We ran r2SCAN on marcasite-type FeP2 in Pnnm and found that its mean net atomic charge of Fe from Bader analysis is 0.36 e and its mean net atomic charge of P from Bader analysis is -0.18 e.
When InAl2N3 in Cmc21 is calculated with r2SCAN, the rms displacement of In along the a axis at 298 K is 0.061 Å, the √⟨u_b²⟩ of In at 298 K is 0.062 Å, the rms displacement of In along c at 298 K is 0.067 Å, the rms displacement of Al along the a axis at 298 K is 0.057 Å, the √⟨u_b²⟩ of Al at 298 K is 0.057 Å and the rms displacement of Al along c at 298 K is 0.060 Å.
When Li4Pu3SbS8 in R-3m, rhombohedral is calculated with r2SCAN, the formation energy relative to the convex hull is 22 meV/atom, the E_coh per atom is 4.26 eV atom⁻¹, the calculated density is 5.55 g/cm^3 and the SOC-corrected formation energy is -1.601 eV atom⁻¹.
When the Rh2Si(001) surface in Pnma, orthorhombic (11.1 Å thick film) is calculated with r2SCAN, the density of states within about 0.2 eV of the Fermi energy is 0.724 states/eV per atom.
When RbCrIO6 in C2 is calculated with r2SCAN, the first-neighbor distance r(Cr–O) is 1.84 Å, the first-neighbor distance r(I–O) is 1.87 Å and the first-neighbor distance r(Rb–O) is 2.88 Å.
We ran r²SCAN+U on FeIn2AlO6 in R3, rhombohedral (temp. 600 K) and found that its cubic anharmonicity of the forces at classical thermal amplitudes as a percentage of the harmonic term is 20, its percentage contribution of four-phonon processes to the scattering of heat-carrying phonons is 8 and its off-diagonal contribution to lattice thermal conductivity in percent is 11.
When LiGe3SbTe5 in R3m is calculated with r²SCAN+rVV10, the absolute value of the nuclear quadrupole coupling constant of antimony is 42.7 MHz and the max. NQR freq. (Sb) is 12.8 MHz.
When Ni5ZnTe in P4/mmm is calculated with r2SCAN, the V/N is 13 Å3/atom.